[r2SCAN+rVV10] C8H12FeN2O4S in Pmc21: largest spin magnetic moment in an atom-centered sphere = 3.39 Bohr magnetons, energy by which the best altermagnetic configuration is favored over the best non-altermagnetic one = -1.8 meV per magnetic atom
[SevenNet-l3i5 (machine-learned potential)] Ca2AsH in Cmcm, neutral arsenic vacancy, pure-element reservoirs, 32-atom supercell: formation energy E_f = 2.69 eV